MgMoF₆ (R3̄, rhombohedral) by Meep, on r²SCAN with the gap of HSE06 → wire-grid extinction ratio at 248 nm -0.1 dB, wire-grid transmittance at 248 nm 99 %